First-principles data

Compound & Functional & Bulk modulus of elasticity [GPa] & Static dielectric constant ε$_{s}$ & Diameter of the largest included sphere (D$_{i}$) [Å] \\
\hline
Zn-ZIF with Br at the 2-, 4- and 5-positions of the linker & PBE-D3 & 11.4 & 2.70 & 9.49 \\
Be-based ZIF with Br at ring position 2 and N at ring positions 4 and 5 & PBE-D3 & 17.0 & 2.22 & 8.39 \\